C15 ZrW$_2$, biaxially strained by +1% in the (110) plane / r2SCAN / density of electronic states g(E) within roughly 0.2 eV on either side of the Fermi level 0.418 states/eV per atom / ΔE vs. the undeformed cell 4.097 meV per atom / direction-averaged in-plane stress σ$_{ip}$ (positive for tension) 3.553 GPa
B2 FeRh [Pm-3m], (110) surface, 12.8 Å film / PBE / density of electronic states g(E) within roughly 0.2 eV on either side of the Fermi level 0.918 states/eV per atom / spin polarisation in the vicinity of the Fermi level -71.27 % / largest local spin magnetic moment μ$_{spin}$ 3.223 μB
Ni2Cu3 [Immm] / optB88-vdW (remark: doubtful) / density of electronic states g(E) within roughly 0.2 eV on either side of the Fermi level 0.702 states/eV per atom
YLi2B2C [I4/mmm] / PBE / density of electronic states g(E) within roughly 0.2 eV on either side of the Fermi level 0.314 states/eV per atom